Computed values

compound & space group & functional & result & experiment \\
\hline
Gd2O3 & Ia-3 & r2SCAN & average linear CTE at 100 K 2.6 10⁻⁶/K; average linear CTE at 200 K 5.4 10⁻⁶/K; average linear CTE at 300 K 6.7 10⁻⁶/K; average linear CTE at 400 K 7.3 10⁻⁶/K; average linear CTE at 500 K 7.6 10⁻⁶/K; average linear CTE at 700 K 7.9 10⁻⁶/K & linear thermal expansion coefficient = 10.5 10⁻⁶/K (293 to 1273 K) \\
Ba₂TaN₃ & C2/c & r2SCAN & average linear CTE at 100 K 7.7 10⁻⁶/K; average linear CTE at 200 K 9.8 10⁻⁶/K; average linear CTE at 300 K 10.5 10⁻⁶/K; average linear CTE at 400 K 10.9 10⁻⁶/K; average linear CTE at 500 K 11.1 10⁻⁶/K; average linear CTE at 700 K 11.4 10⁻⁶/K & - \\
ordered CdTe₀.₂S₀.₈ & I-4m2 & r2SCAN+rVV10 & average linear CTE at 1000 K 3.7 10⁻⁶/K; average linear CTE at 1300 K 3.7 10⁻⁶/K & - \\
Ce₂RhIn₈ & P4/mmm & r2SCAN & average linear CTE at 100 K 11.6 10⁻⁶/K; average linear CTE at 200 K 13.6 10⁻⁶/K; average linear CTE at 300 K 14.1 10⁻⁶/K; average linear CTE at 400 K 14.2 10⁻⁶/K; average linear CTE at 500 K 14.3 10⁻⁶/K; average linear CTE at 700 K 14.3 10⁻⁶/K & - \\
SrCo₆O₁₁ & P6₃/mmc & r2SCAN+U & average linear CTE at 1000 K 10.3 10⁻⁶/K & - \\
BaHf(BO₃)₂ & R-3c & r2SCAN & average linear CTE at 100 K 2.3 10⁻⁶/K; average linear CTE at 200 K 3.9 10⁻⁶/K; average linear CTE at 300 K 4.7 10⁻⁶/K; average linear CTE at 400 K 5.2 10⁻⁶/K; average linear CTE at 500 K 5.5 10⁻⁶/K; average linear CTE at 700 K 5.9 10⁻⁶/K & - \\